Computed values

Calculations on TiIrRh$_{2}$ [P4/mmm] with SOGGA yield a volume of 14 Å³ per atom.

Calculations on Ca$_{2}$GaGeN [P2$_{1}$/m] with DFT-r2SCAN yield a shear modulus of 42.8 GPa, a Young's modulus of 104 GPa, a Poisson ratio of 0.22, a density of 3.89 g/cm³, a hydrostatic bulk modulus of 58.6 GPa and a universal anisotropy index of 0.50.

With DFT-r2SCAN, we obtain for a (010) slab of monoclinic Sr2MnWO6 [P2_1/c, monoclinic] a surface energy of 1.0 J/m².

With TM, we obtain for BaSrPt$_{2}$Sn$_{6}$ [Amm2] a computed band gap of 0.0 eV.